Within r2SCAN+rVV10, a Nb$_3$Ge(100)/Ge$_2$Sb$_2$Te$_5$(0001) stack, coincidence cell 2 is found to have a shortest distance across of 2.74 Å and an interface dipole of -0.874 eV.